DFT results

Calculations on CoBi2SbO8 (No. 65) with r²SCAN+U yield a log-log slope of magnetic moment versus volume of 0.03 and a bulk modulus under hydrostatic loading of 162 GPa. With r2SCAN meta-GGA, we obtain for CePtGa (Pnma) a log-log slope of magnetic moment versus volume of 0.81 and a bulk modulus under hydrostatic loading of 99.3 GPa. With r2SCAN meta-GGA, we obtain for Ni8Co2Mn (No. 12) a log-log slope of magnetic moment versus volume of 0.55 and a bulk modulus under hydrostatic loading of 205 GPa. With r2SCAN meta-GGA, we obtain for Au6Ag2Mn (No. 12) a log-log slope of magnetic moment versus volume of 0.21 and a bulk modulus under hydrostatic loading of 135 GPa. Calculations on Al3GaMn (No. 74) with r2SCAN meta-GGA yield a log-log slope of magnetic moment versus volume of 2.30 and a bulk modulus under hydrostatic loading of 83.8 GPa. With r2SCAN meta-GGA, we obtain for Mn4CrNb5 (No. 123) a log-log slope of magnetic moment versus volume of 8.67 and a bulk modulus under hydrostatic loading of 217 GPa. With r2SCAN meta-GGA, we obtain for Ca8P2N3 (No. 12) a log-log slope of magnetic moment versus volume of 0.04 and a bulk modulus under hydrostatic loading of 51.2 GPa. Calculations on CrGe (No. 38) with r2SCAN meta-GGA yield a log-log slope of magnetic moment versus volume of 2.20 and a bulk modulus under hydrostatic loading of 81.0 GPa. With r2SCAN meta-GGA, we obtain for CoY2C4 (No. 72) a log-log slope of magnetic moment versus volume of 2.10 and a bulk modulus under hydrostatic loading of 144 GPa. With r2SCAN meta-GGA, we obtain for V2RhPd6 (C2/m) a log-log slope of magnetic moment versus volume of 2.90 and a bulk modulus under hydrostatic loading of 185 GPa. Calculations on RhLaCa2O6 (No. 14) with r2SCAN meta-GGA yield a log-log slope of magnetic moment versus volume of 0.10 and a bulk modulus under hydrostatic loading of 124 GPa. With r2SCAN meta-GGA, we obtain for Co9Nb2Ta (No. 166) a log-log slope of magnetic moment versus volume of 1.50 and a bulk modulus under hydrostatic loading of 242 GPa.